Simulation summary

According to RPBE, hexagonal tungsten disilicide(0001) surface (space group #180) has an adsorption energy of intact N2 (RPBE) of -0.77 eV.
At the RPBE level, the (1 1 2) surface plane of orthorhombic Y2Ge5 (yttrium germanide) (space group #59) shows an adsorption energy of intact N2 (RPBE) of -0.24 eV.